Calculated properties

Task: estimate the MACE-MPA-0 (machine-learned potential) result for MnRh2TeO8 (space group P2/m, #10) (remark: doubtful).
Answer: unit cell volume 138.3 Å³, number of atoms in the cell 12 and volume per atom 11.53 Å³

Task: estimate the r2SCAN+U result for Sr2MnTc3O9 (space group Pnma, #62).
Answer: unit cell volume 712.2 Å³ and number of atoms in the cell 60

Q: What does r2SCAN+SOC give for Nb3Ru4Cu (space group I4/mmm, #139)?
A: The unit cell volume (16 atoms) is 240.6 Å³ and the volume per atom is 15.04 Å³.

Task: estimate the SOGGA result for Hg2Cd4SeTe5 (space group P3m1, #156).
Answer: unit cell volume (Z = 1) 395.8 Å³

Task: estimate the GAM result for NaGaH4 (space group Cmcm, #63).
Answer: unit cell volume 341.2 Å³, number of atoms in the cell 24 and volume per atom 14.22 Å³

Q: What does DFT-LDA give for Cd3HgSTe3 (space group P3m1, #156)?
A: The unit cell volume is 250.1 Å³ and the number of formula units Z is 1.

Q: What does PET-MAD-S 1.6 (machine-learned potential) give for SnSiGe2 (space group P-4m2, #115)?
A: The unit cell volume is 99.45 Å³ and the number of atoms in the cell is 4.

Q: What does N12 give for SrAg2Se2 (space group I4/mmm, #139)?
A: The unit cell volume is 228.9 Å³ and the number of atoms in the cell is 10.

Q: What does GGA-PBEsol give for Au2BiSe (space group R-3m, #166)?
A: The unit cell volume (hexagonal axes) is 267.1 Å³, the number of atoms in the cell is 12 and the volume per atom is 22.26 Å³.

Q: What does GGA-PBEsol give for Hf2MoPb (space group P4/mmm)?
A: The unit cell volume is 79.81 Å³ and the number of atoms in the cell is 4.

Task: estimate the PET-OMAD-S (machine-learned potential) result for L12 TiPd3.
Answer: unit cell volume 57.83 Å³, number of formula units Z 1 and volume per atom 14.46 Å³

Q: What does r²SCAN give for Co2AlB2 (space group I4/mmm, #139)?
A: The unit cell volume is 91.30 Å³ and the number of formula units Z is 2.

Q: What does WC give for monoclinic HfO2 (space group P21/c)?
A: The unit cell volume (12 atoms) is 136.5 Å³.

Task: estimate the GGA-PBEsol result for PtCoNi6 (space group Pmm2, #25).
Answer: unit cell volume 88.53 Å³, number of atoms in the cell 8 and volume per atom 11.07 Å³

Q: What does GGA-PBEsol give for Ca3Ga3N5 (space group P-1, #2)?
A: The unit cell volume is 299.6 Å³, the number of atoms in the cell is 22 and the volume per atom is 13.62 Å³.

Task: estimate the r2SCAN+rVV10 result for InAlSe2 (space group I4/mcm, #140).
Answer: unit cell volume 401.3 Å³, number of formula units Z 4 and volume per atom 25.08 Å³